First-principles data

According to PET-OMat-S (machine-learned potential), rhombohedral CdHfBi2 in No. 166 has a volume of the conventional unit cell (hexagonal axes, 12 atoms) of 340.9 Å³.

According to GGA-PBE, Li4InGa3Se8 in R3m has a volume of the unit cell (hexagonal axes) of 1197 Å³ and a number of formula units Z of 3.